[SevenNet-0+D3(BJ) (machine-learned potential)] AsTa in I4_1md, #109, +1.5% uniaxial strain along [001], other dimensions held: minimum optical phonon frequency ω_min at the Γ point (imaginary modes negative) = 84.12 1/cm
[r2SCAN+D3(BJ)] Sn4TiS4Se6 in P3m1, +2.25% biaxial strain in the (0001) plane, other dimensions held: minimum optical phonon frequency ω_min at the Γ point (imaginary modes negative) = 11.13 1/cm
[PBEsol] O5TaV in C2/c, #15: minimum optical phonon frequency ω_min at the Γ point (imaginary modes negative) = 37.03 1/cm
[MACE-MPA-0 (machine-learned potential)] AgBa2CCo in P4/mmm, #123: minimum optical phonon frequency ω_min at the Γ point (imaginary modes negative) = 24.33 1/cm
[r2SCAN] Al3GaP3Sb in Pmm2, #25: minimum optical phonon frequency ω_min at the Γ point (imaginary modes negative) = 72.58 1/cm
[PBEsol] AlHfTi6 in P-6m2, #187: minimum optical phonon frequency ω_min at the Γ point (imaginary modes negative) = 85.64 1/cm
[optPBE-vdW] MgLaSn2 in P4/mmm: minimum optical phonon frequency ω_min at the Γ point (imaginary modes negative) = 62.66 1/cm
[PBEsol] Al2AsIn2P3 in R3m, #160: minimum optical phonon frequency ω_min at the Γ point (imaginary modes negative) = 41.03 1/cm
[PBEsol] Al3GaN3P in Amm2, #38, at 3 GPa: minimum optical phonon frequency ω_min at the Γ point (imaginary modes negative) = 85.63 1/cm
[r2SCAN] Na2SrGeBr6 in R3: minimum optical phonon frequency ω_min at the Γ point (imaginary modes negative) = 49.26 1/cm
[SevenNet-0 (machine-learned potential)] As3Ga3InN in Pm, #6, +2% biaxial strain in the (010) plane: minimum optical phonon frequency ω_min at the Γ point (imaginary modes negative) = 44.89 1/cm
[r2SCAN] KLaS2 in R-3m, #166, +3% uniaxial strain along [1-100]: minimum optical phonon frequency ω_min at the Γ point (imaginary modes negative) = 91.36 1/cm, ⟨ε_∞⟩ = 4.336, n_avg (long-wavelength limit, mean over directions) = 2.082
[PET-OMAD-S (machine-learned potential)] C3Ge2Si5 in I-4m2, #119, -0.8% biaxial strain in the (001) plane: minimum optical phonon frequency ω_min at the Γ point (imaginary modes negative) = 73.51 1/cm
[MACE-MPA-0 (machine-learned potential)] CuNiTe in F-43m, #216: minimum optical phonon frequency ω_min at the Γ point (imaginary modes negative) = 108.5 1/cm
[B3LYP+SOC] CdCl2F2Rb2 in I4/mmm, #139: minimum optical phonon frequency ω_min at the Γ point (imaginary modes negative) = 51.62 1/cm
[r2SCAN+rVV10] Se3TaTeW in P3m1, #156: minimum optical phonon frequency ω_min at the Γ point (imaginary modes negative) = 19.61 1/cm
[PET-OMat-S (machine-learned potential)] AlV2 in Cmcm, #63: minimum optical phonon frequency ω_min at the Γ point (imaginary modes negative) = 143.5 1/cm
[r2SCAN] Mg2HgZn2Se5 in I-4m2, at 2 GPa: minimum optical phonon frequency ω_min at the Γ point (imaginary modes negative) = 22.63 1/cm, ⟨ε_∞⟩ = 6.019, n_avg (long-wavelength limit, mean over directions) = 2.453
[MACE-MPA-0 (machine-learned potential)] Sn5Se3Te2 in R-3m: minimum optical phonon frequency ω_min at the Γ point (imaginary modes negative) = 24.05 1/cm
[PBEsol] Cd2MgS2Te in Imm2: minimum optical phonon frequency ω_min at the Γ point (imaginary modes negative) = 48.05 1/cm
[PET-OMat-S (machine-learned potential)] cubic AsB, +0.8% uniaxial strain along [110]: minimum optical phonon frequency ω_min at the Γ point (imaginary modes negative) = 678.1 1/cm
[EAM (force field)] Al8CoZr2 in P4/mmm, #123 (remark: doubtful: it relaxed to a cell whose proportions differ from the given one's by over 8%): minimum optical phonon frequency ω_min at the Γ point (imaginary modes negative) = 46.10 1/cm
[PET-MAD-S 1.6 (machine-learned potential)] CdRhPdZn in F-43m: minimum optical phonon frequency ω_min at the Γ point (imaginary modes negative) = 148.7 1/cm
[r2SCAN+D3(BJ)] AsF3 in Pna21, at 3 GPa: minimum optical phonon frequency ω_min at the Γ point (imaginary modes negative) = 25.58 1/cm
[PBEsol] hexagonal FeGe in P6/mmm: minimum optical phonon frequency ω_min at the Γ point (imaginary modes negative) = 126.9 1/cm
[PBEsol] BiLiNa2 in P6_3/mmc, #194: minimum optical phonon frequency ω_min at the Γ point (imaginary modes negative) = 39.71 1/cm
[r2SCAN] Ni4PdPt3 in I4/mmm, #139: minimum optical phonon frequency ω_min at the Γ point (imaginary modes negative) = 54.71 1/cm
[r2SCAN] AgCu2SbTe4 in I-42m, #121, +1.5% biaxial strain in the (110) plane, other dimensions held: minimum optical phonon frequency ω_min at the Γ point (imaginary modes negative) = 40.61 1/cm
[HISS] Zn3Al in C2/m: minimum optical phonon frequency ω_min at the Γ point (imaginary modes negative) = 80.85 1/cm
[PBEsol] GaMnNiPt in F-43m, #216: minimum optical phonon frequency ω_min at the Γ point (imaginary modes negative) = 117.2 1/cm
[HISS] GeHf2 in I4/mcm, #140, -3% biaxial strain in the (001) plane, other dimensions held: minimum optical phonon frequency ω_min at the Γ point (imaginary modes negative) = 98.89 1/cm
[PBEsol] C3GeSi5Sn3 in Cm, #8, -3% biaxial strain in the (001) plane: minimum optical phonon frequency ω_min at the Γ point (imaginary modes negative) = 92.20 1/cm